DFT results

PET-OMat-S (machine-learned potential) predicts that alpha-Co (P6$_{3}$/mmc, hexagonal) has a cell volume (2 atoms) of 21.58 Å³.

r²SCAN predicts that ilmenite ZnSnO$_{3}$ has a cell volume (hexagonal axes, Z = 6) of 343.7 Å³.